Computed values

## GeSiC [P3m1], at 6 GPa
GGA-PBEsol results
remark: without LO-TO splitting
highest optical phonon frequency at Γ: 743 cm⁻¹

## 4H-CSi, C vacancy next to Si-site Sc
HSE06 results
(+1/0) donor level above the valence band: 1.53 eV
(+1/0) donor level below the conduction band: 1.61 eV
(0/−1) acceptor level above the valence band: 2.03 eV
(0/−1) acceptor level below the conduction band: 1.11 eV
(−1/−2) double acceptor level above the valence band: 2.70 eV
(−1/−2) double acceptor level below the conduction band: 0.44 eV

## InO6Y3 [Pnnm, no. 58]
r²SCAN results
shear modulus G: 70 GPa
elastic modulus (E): 185 GPa

## AlAsO4 [Cmmm, no. 65], evaluated at temperature T = 600 K
r²SCAN results
κ_L along a in a single 100 nm grain: 14 W m⁻¹ K⁻¹
κ_L along b in a single 100 nm grain: 7.4 W m⁻¹ K⁻¹
intragrain lattice thermal conductivity along c for a grain size of 100 nm: 22 W m⁻¹ K⁻¹

## ZnGaF6 [R-3]
r²SCAN shifted to the HSE06 gap results
n_∞: 2.43
ion-clamped dielectric constant: 5.91
birefringence in the long-wavelength limit: 1.144
optical birefringence at 589 nm: 0.854
optical absorption edge at 1 μm⁻¹ (direct transitions only): 1.29 eV

## CoLa2NiSe6 [R-3, no. 148]
LDA results
formation energy per atom: -1.04 eV/atom

## Au6CuZn [P4/mmm, no. 123]
r²SCAN results
incompressibility: 152 GPa

## AlCa2F8 [C2/m, no. 12]
HSE06 results
formation energy per atom: -3.41 eV/atom

## Hf2PtS6 [P-3m1, no. 164], neutral Hf vacancy, 36 atoms per supercell
rVV10 results
remark: doubtful: the moment doesn't fit the electron count, so bands are partly filled on this k-mesh
total spin moment m_s of the cell: 1.66 μB
largest atomic spin magnetic moment: 0.262 μB

## AlMn2Si [I4/mmm, no. 139]
r²SCAN results
per-axis rms displacement of Mn atoms from equilibrium at 298 K: 0.071 angstrom
per-axis rms displacement of Al atoms from equilibrium at 298 K: 0.071 angstrom
per-axis rms displacement of Si atoms from equilibrium at 298 K: 0.071 angstrom

## Cd2K2O3 [P2_1/c, no. 14], conduction electrons
HSE06 with spin–orbit coupling results
S at carrier concentration 1e+18 cm⁻³ and T = 900 K: -479 uV/K
S at carrier concentration 1e+19 cm⁻³ and T = 900 K: -285 uV/K
S at carrier concentration 1e+20 cm⁻³ and T = 900 K: -117 uV/K

## TiRuO4 [Cmmm], (010) surface
r²SCAN results
γ_surf: 0.88 J/m²